Computed values

r²SCAN+U gives MgNiO2 (space group P4/mmm) a rigidity modulus of 124 GPa and a Young's modulus of 305 GPa.
r²SCAN+U predicts that Ba2MgFeO6 (space group Fm-3m, no. 225) has a rigidity modulus of 69.3 GPa, a Young's modulus of 176 GPa, a lateral contraction ratio ν of 0.27, a D_calc of 5.90 g/cm^3, a B of 126 GPa and an A_U of 0.22.